Simulation summary

| compound | method | DOS effective mass md* of the conduction band [mₑ] | conduction band effective density of states Nc at 300 K [cm^-3] | energy offset of the second conduction band from the first [eV] | effective mass (holes) [mₑ] | hole density-of-states effective mass [mₑ] | effective valence band density of states (300 K) [cm^-3] |
|---|---|---|---|---|---|---|---|
| M-NbYO4 | r²SCAN | 3.6 | 1.7e+20 | 0.00 | 2.3 | 2.7 | 1.1e+20 |